DFT results

With phonons alone in PBEsol, with the spins held in order, at 300 K, we obtain for Fe₃Ta₂Ge (P6₃/mmc, hexagonal) a phonon-limited electron MFP at room temperature of 1.6 nm and a phonon-limited electrical resistivity at room temperature of 152.56 uOhm cm.